| Compound | Symmetry | Method | Result |
|---|---|---|---|
| Ba6As2NSe | P2_1/c | r2SCAN+rVV10 | mean Bader basin volume (Ba) 32.2 Å³; mean Bader basin volume (As) 48.5 Å³; mean Bader basin volume (N) 20.9 Å³; mean Bader basin volume (Se) 39.9 Å³ |
| W2MoAl | P4_2/mmc | r²SCAN | mean Bader basin volume (W) 18.9 Å³; mean Bader basin volume (Mo) 16.6 Å³; mean Bader basin volume (Al) 6.9 Å³ |
| ZnV2O6 | C2/c | r²SCAN | mean Bader basin volume (Zn) 8.7 Å³; mean Bader basin volume (V) 6.3 Å³; mean Bader basin volume (O) 11.9 Å³ |
| Sc6AuIn3 | P2_1/m | r²SCAN | mean Bader basin volume (Sc) 13.8 Å³; mean Bader basin volume (Au) 36.4 Å³; mean Bader basin volume (In) 34.6 Å³ |
| Mg2IrZn3 | R-3m | r²SCAN | mean Bader basin volume (Mg) 6.2 Å³; mean Bader basin volume (Ir) 30.1 Å³; mean Bader basin volume (Zn) 17.1 Å³ |
| HfHSeI | R3m | r2SCAN+rVV10 | mean Bader basin volume (Hf) 12.6 Å³; mean Bader basin volume (H) 6.0 Å³; mean Bader basin volume (Se) 29.7 Å³; mean Bader basin volume (I) 33.8 Å³ |
| YAlTeO6 | P-31c | r²SCAN | mean Bader basin volume (Y) 12.8 Å³; mean Bader basin volume (Al) 3.2 Å³; mean Bader basin volume (Te) 8.3 Å³; mean Bader basin volume (O) 13.7 Å³ |
| PrNiZn | P-62m | r²SCAN | mean Bader basin volume (Pr) 20.9 Å³; mean Bader basin volume (Ni) 18.9 Å³; mean Bader basin volume (Zn) 18.0 Å³ |
| Mg2NiRuSb2 | Ibam | r²SCAN | mean Bader basin volume (Mg) 6.3 Å³; mean Bader basin volume (Ni) 15.6 Å³; mean Bader basin volume (Ru) 21.3 Å³; mean Bader basin volume (Sb) 31.9 Å³ |
| Y5ZrSb6 | C2/m | r2SCAN+rVV10 | mean Bader basin volume (Y) 16.7 Å³; mean Bader basin volume (Zr) 16.8 Å³; mean Bader basin volume (Sb) 40.3 Å³ |
| Cs2Al2O3F2 | C2/m | r²SCAN | mean Bader basin volume (Cs) 34.4 Å³; mean Bader basin volume (Al) 3.5 Å³; mean Bader basin volume (O) 18.4 Å³; mean Bader basin volume (F) 17.9 Å³ |
| Mg3InGa3 | C2/m | r²SCAN | mean Bader basin volume (Mg) 7.9 Å³; mean Bader basin volume (In) 31.6 Å³; mean Bader basin volume (Ga) 30.8 Å³ |